Simulation summary

We ran DFT (r2SCAN) on Zr6CrSi2 (P-62m) and found that its mean Bader charge on zirconium atoms is 0.97 e, its mean Bader charge on chromium atoms is -1.79 e and its mean Bader charge on silicon atoms is -2.00 e.
When Rh3In2Ga (Cmmm) is calculated with DFT (r2SCAN), the mean Bader charge on rhodium atoms is -0.67 e, the mean Bader charge on indium atoms is 0.69 e and the mean Bader charge on gallium atoms is 0.62 e.